First-principles data

Compound & Symmetry & System & Method & Result \\
\hline
Ruddlesden–Popper La4Co3O10 & P2_1/c & (10-1)-oriented surface, O (out of LaO2) termination above La0.5O0.5 (out of LaO2), La0.5O1.5 (out of LaO2), Co, LaO (out of LaO2), O, Co, O, LaO2, Co, LaO2, LaO2, Co, LaO2 and O & DFT-r2SCAN & outward relaxation of surface O atoms relative to the slab center -0.15 Å \\
Fe5Ir & Cmmm & (110)-oriented surface, a half layer of Fe termination above Fe, Fe and Ir & DFT-r2SCAN & outward relaxation of surface Fe atoms relative to the slab center -0.31 Å \\
UP2S7 & Fddd & (113) surface, ending in half a plane of S over S, half a plane of S and PS & r²SCAN+rVV10 & outward relaxation of surface S atoms relative to the slab center -0.27 Å \\
SrCu2(BO3)2 (strontium copper borate) & I4/mcm & (101)-oriented surface, O termination above Cu & DFT-r2SCAN & outward relaxation of surface O atoms relative to the slab center -0.57 Å \\
Zn3Sb4O6F6 & I-43m & (100)-oriented surface, a half layer of O2F2 termination above 2 Sb & DFT-r2SCAN & outward relaxation of surface F atoms relative to the slab center -0.14 Å; outward relaxation of surface O atoms relative to the slab center 0.02 Å \\
Sr3LaP3 & P213 & (110) surface, ending in P over SrLaP2 & r²SCAN+rVV10 & outward relaxation of surface P atoms relative to the slab center -0.24 Å \\
SrCoSi & P4/nmm & (001)-oriented surface, Sr termination above Si & r²SCAN+rVV10 & outward relaxation of surface Sr atoms relative to the slab center -0.07 Å \\
ullmannite-type PdSbSe & - & (100)-oriented surface, SbSe termination above 2 Pd & DFT-r2SCAN & outward relaxation of surface Se atoms relative to the slab center -0.03 Å; outward relaxation of surface Sb atoms relative to the slab center -0.01 Å \\
L12 HoAl3 & - & (111)-oriented surface, HoAl3 termination above HoAl3 & DFT-r2SCAN & outward relaxation of surface Ho atoms relative to the slab center 0.01 Å; outward relaxation of surface Al atoms relative to the slab center 0.08 Å \\
SrMgAu2Ga2 & P-3m1 & (10-10)-oriented surface, a half layer of SrMg termination above AuGa & DFT-r2SCAN & outward relaxation of surface Sr atoms relative to the slab center -0.32 Å; outward relaxation of surface Mg atoms relative to the slab center -0.18 Å \\
CuScOSe & P4/nmm & (001)-oriented surface, a half layer of Cu termination above Se & DFT-r2SCAN & outward relaxation of surface Cu atoms relative to the slab center -1.15 Å \\
K2RuCl6 (dipotassium hexachlororuthenate) & C2/m & (100)-oriented surface, Cl termination above K & r²SCAN+rVV10 & outward relaxation of surface Cl atoms relative to the slab center -0.03 Å \\
FeB4O7 & P2_1/m & (100)-oriented surface, BO termination above 3 O & r²SCAN+U & outward relaxation of surface O atoms relative to the slab center -0.04 Å; outward relaxation of surface B atoms relative to the slab center -0.35 Å \\
BaCu2S2 & Pnma & (210)-oriented surface, Cu termination above Cu and Ba & DFT-r2SCAN & outward relaxation of surface Cu atoms relative to the slab center -0.73 Å \\
Y6Mg5Zn & Cmmm & (100)-oriented surface, Y6Mg5Zn termination above Y6Mg5Zn & DFT-r2SCAN & outward relaxation of surface Zn atoms relative to the slab center -0.61 Å \\
La3FeAl3Ge2 & P-62m & (10-10)-oriented surface, La termination above Ge & DFT-r2SCAN & outward relaxation of surface La atoms relative to the slab center -0.03 Å \\
Ca2NbN3 & C2/c & (110)-oriented surface, Ca termination above N and Ca & DFT-r2SCAN & outward relaxation of surface Ca atoms relative to the slab center -0.06 Å \\
BiTe2 & C2/m & (201)-oriented surface, Te termination above Te and 2 Te & r²SCAN+rVV10 & outward relaxation of surface Te atoms relative to the slab center -0.16 Å \\
V8Cr2Ir & C2/m & (010) surface, ending in V8Cr2Ir over V8Cr2Ir & DFT-r2SCAN & outward relaxation of surface V atoms relative to the slab center -0.04 Å; outward relaxation of surface Cr atoms relative to the slab center -0.16 Å; outward relaxation of surface Ir atoms relative to the slab center -0.12 Å \\
LaBiIn2Se4 & P2/m & (10-1)-oriented surface, a half layer of BiIn termination above Se & r²SCAN+rVV10 & outward relaxation of surface Bi atoms relative to the slab center -0.13 Å; outward relaxation of surface In atoms relative to the slab center -0.43 Å \\
K2CdSb(SH)S3 & P-1 & (011)-oriented surface, K termination above SH and S & r²SCAN+rVV10 & outward relaxation of surface K atoms relative to the slab center -0.24 Å \\
CuSbF6 (cuprous hexafluoroantimonate) & Fm-3m & (100)-oriented surface, F termination above CuSbF4 & DFT-r2SCAN & outward relaxation of surface F atoms relative to the slab center 0.06 Å \\
Sr3BCNCl2 & Pnma & (201) surface, ending in SrCl (out of Sr2CCl) over N, SrB, SrC (out of Sr2CCl) and CCl & DFT-r2SCAN & outward relaxation of surface Cl atoms relative to the slab center 0.00 Å; outward relaxation of surface Sr atoms relative to the slab center -0.23 Å \\
CaNiGe2 & Cmcm & (100) surface, ending in CaNiGe2 over CaNiGe2 & DFT-r2SCAN & outward relaxation of surface Ca atoms relative to the slab center -0.12 Å; outward relaxation of surface Ni atoms relative to the slab center -0.12 Å \\
ScAlCO & R-3m & (0001)-oriented surface, a half layer of Sc termination above O & DFT-r2SCAN & outward relaxation of surface Sc atoms relative to the slab center -0.83 Å \\
Cu3SbS4 & Pmn2_1 & (010)-oriented surface, Cu2S2 termination above S & DFT-r2SCAN & outward relaxation of surface Cu atoms relative to the slab center -0.56 Å; outward relaxation of surface S atoms relative to the slab center 0.03 Å \\
CdS & P63mc & (10-10) surface, ending in half a plane of CdS over CdS & r²SCAN+rVV10 & outward relaxation of surface Cd atoms relative to the slab center -0.69 Å; outward relaxation of surface S atoms relative to the slab center 0.14 Å \\
iron pyrite (FeS2) & - & (111)-oriented surface, 3 S termination above S & DFT-r2SCAN & outward relaxation of surface S atoms relative to the slab center -0.19 Å \\
TaW & Cmmm & (110)-oriented surface, a half layer of W termination above Ta & DFT-r2SCAN & outward relaxation of surface W atoms relative to the slab center -0.31 Å \\
Hf3NiSb7 & Pnma & (100)-oriented surface, Sb termination above Sb and Ni & DFT-r2SCAN & outward relaxation of surface Sb atoms relative to the slab center 0.01 Å \\
LuCo2Ge2 & I4/mmm & (103)-oriented surface, Co termination above Ge & DFT-r2SCAN & outward relaxation of surface Co atoms relative to the slab center -0.41 Å \\
SrFeF5 & P21/c & (001) surface, ending in F over F and F & r²SCAN+U & outward relaxation of surface F atoms relative to the slab center -0.01 Å \\